DFT results

| crystal | symmetry | method | result |
|---|---|---|---|
| monoclinic Al7 Hg2 In1 Sb8 Te2 | Pm | PET-OMAD-S (machine-learned potential) | unit-cell volume 611.5 Å³; number of formula units Z 1 |
| tetragonal Cl4 O1 Ru1 | I4 | r2SCAN+rVV10 | volume of the unit cell 279.1 Å³; number of atoms in the cell 12 |
| tetragonal Cd1 Cs1 Li1 Te2 | I4̄m2 | LDA | cell volume 311.4 Å³; number of formula units Z 2; volume per atom 31.14 Å³ |
| tetragonal Bi1 Cu2 Mn1 Se4 | I4̄2m | PBEsol | cell volume (Z = 2) 380.0 Å³ |
| RhAg4 | I4/m | PBEsol | volume of the conventional unit cell 159.5 Å³; number of formula units Z 2; volume per atom 15.95 Å³ |
| cubic Fe1 Mn1 | Pm3̄m | MEAM (force field) | unit cell volume (2 atoms) 24.03 Å³; volume per atom 12.01 Å³ |
| monoclinic In2 N4 Si1 Zn1 | Pm | r2SCAN | cell volume V 105.0 Å³; number of atoms in the cell 8 |
| tetragonal Cu1 V5 | P4/mmm | r2SCAN | cell volume 78.14 Å³; number of atoms in the cell 6 |
| trigonal Ag9 Ba1 | P3̄1m | r2SCAN | conventional cell volume (Z = 1) 225.5 Å³ |
| rhombohedral Ni3 Ru1 Ta1 Ti1 | R3m | r2SCAN | conventional cell volume (hexagonal axes, Z = 3) 236.5 Å³; volume per atom 13.14 Å³ |
| NbWPtAl3 | R3m | MACE-MPA-0 (machine-learned potential) | cell volume (hexagonal axes) 269.0 Å³; number of atoms in the cell 18 |
| U3Co2Si7 | Cmmm | r2SCAN | unit cell volume 392.9 Å³; number of formula units Z 2 |
| rhombohedral Ca4 I3 K1 P2 | R3̄m | r2SCAN | volume of the unit cell (hexagonal axes) 954.6 Å³; number of atoms in the cell 30 |
| CsMo3Br3Cl4 | P-31c | r2SCAN+U+rVV10 | cell volume (44 atoms) 1277 Å³; volume per atom 29.02 Å³ |
| anatase TiO2 | I41/amd | Buckingham (force field) | volume of the unit cell (Z = 4) 136.0 Å³ |
| rhombohedral Ag3 Al4 Cu1 O8 | R3̄m | r2SCAN+D4 | cell volume V (hexagonal axes, 48 atoms) 510.2 Å³ |